DFT results

Compound  Space group  Functional  Result
Hf2PdN  R3m  r²SCAN+rVV10  cell volume V (hexagonal axes, 12 atoms) 179.2 Å³; volume per atom 14.94 Å³
ErPt3  Pm-3m  DFT (PBE)  unit-cell volume 68.84 Å³; number of formula units Z 1
BrCl14Sb3  I4/m  DFT (PBEsol)  conventional cell volume (Z = 2) 1065 Å³
Bi4Hg3Li2Pb  Pmmm  r²SCAN+rVV10  cell volume V 262.4 Å³; number of atoms in the cell 10
IrPb2  I4/mcm  DFT (r2SCAN)  cell volume (Z = 4) 268.6 Å³
Se5Ta2  C2/c  SevenNet-l3i5+D3(BJ) (machine-learned potential)  unit cell volume 642.5 Å³; number of formula units Z 4; volume per atom 22.95 Å³
AuAg2  P-3m1  revPBE  unit cell volume 55.66 Å³; number of formula units Z 1; volume per atom 18.55 Å³
AgMoZr2  P4/mmm  r²SCAN+SOC  unit cell volume 77.77 Å³; number of formula units Z 1
CuInO6Si2  R3  DFT (r2SCAN)  cell volume (hexagonal axes, 30 atoms) 293.2 Å³
B1 ClLi  -  HSE06+D3  volume of the unit cell (Z = 4) 124.7 Å³
wurtzite MgTe  -  DFT (PBEsol)  cell volume 133.5 Å³; number of formula units Z 2
SrCaNI  P63mc  r²SCAN+D3(BJ)  volume of the conventional unit cell (Z = 2) 195.7 Å³
Co2PaSi2  P4/nmm  DFT (r2SCAN)  unit-cell volume (10 atoms) 143.1 Å³
PdPtF6  R-3  SG4  conventional cell volume (hexagonal axes, Z = 3) 330.2 Å³; volume per atom 13.76 Å³
HgAl2O4  P21/c  r²SCAN+rVV10  unit cell volume 157.9 Å³; number of formula units Z 2
SSeW  Cm  MACE-MPA-0+D3(BJ) (machine-learned potential)  unit-cell volume (Z = 6) 345.8 Å³